Calculated properties

When lizardite (Mg3Si2O5(OH)4) [No. 157] (absolute temperature 300 K) is calculated with r²SCAN+rVV10, the median speed (heat carriers along the best direction) is 3.9 km/s.

We ran r2SCAN on hexagonal nickel monogermanide [No. 194] and found that its field gradient Vzz (Ni) is -2.58 ×10²¹ V/m², its field gradient's asymmetry (Ni) is 0.00, its quadrupole coupling size (Ni) is 10.1 MHz, its highest NQR line (Ni) is 5.06 MHz, its field gradient Vzz (Ge) is 5.13 ×10²¹ V/m² and its field gradient's asymmetry (Ge) is 0.00.